{"formula": "monoclinic Cs2CuMnCl6", "sg": "C2/m", "xc": "r2SCANh", "calculated band gap [eV]": 1.31}